First-principles data

Within r²SCAN, quasi-harmonic to first order, at constant pressure, BaGeF6 (space group R-3m) is found to have a r2SCAN isobaric heat capacity at room temperature of 168.8 J/(mol K).
triclinic K₃LuSi₂O₆(OH)₂ (space group P1̄) was studied in r²SCAN, quasi-harmonic to first order, at constant pressure, with the electrons' part, if any, where its r2SCAN isobaric heat capacity at room temperature equals 282 J/(mol K).
Within r²SCAN, quasi-harmonic to first order, at constant pressure, with the electrons' part, if any, B20 CoSi (space group P213) is found to have a r2SCAN isobaric heat capacity at room temperature of 43.2 J/(mol K). As measured, it has a heat capacity of 43.6 J/(mol K) (298 K).
marcasite-type RuP₂ (space group Pnnm) was studied in r²SCAN, quasi-harmonic to first order, at constant pressure, where its r2SCAN isobaric heat capacity at room temperature equals 62.4 J/(mol K).